Crystal  Symmetry  Functional  Remark  Result
Al2Ba2La8O3Sb2  P4/mmm, #123  r²SCAN+rVV10  -  magnetic moment 0.00 μB per formula unit
AsFeHf  P-62m, #189  PBEsol+SOC  not the ground state  total spin moment 1.05 μB/formula unit
SrAlGe  P63/mmc  r²SCAN  -  net magnetic moment 0.00 μB/formula unit
Co4N  Pm-3m  AM05  -  magnetic moment 6.14 μB per formula unit
Al12Co2IrPt  Pm, #6  r²SCAN  another spin order may be lower  net magnetic moment 2.95 μB/formula unit
B3NbRu  Cmcm, #63  r²SCAN  the magnetic order is undecided  magnetic moment 0.00 μB/formula unit
InAlO  Pm  r²SCAN  -  total spin moment per formula unit 0.00 μB
Al32O47  P1  r²SCAN  -  magnetic moment 0.00 μB/formula unit
H7Li10Rh2  P3m1, #156  r²SCAN  the magnetic order is undecided  net moment 0.03 μB per formula unit
FePd5V2  I4/mmm, #139  HSEsol  doubtful: the run may have ended in a false, metastable or unconverged electronic or spin state; another spin order may be lower  magnetic moment 4.14 μB per formula unit
CsGaO2  I-42d, #122  PBE  -  net magnetic moment 0.00 μB per formula unit
Ra2ThMoO6  Fm-3m  HSE06  -  magnetic moment 0.00 μB per formula unit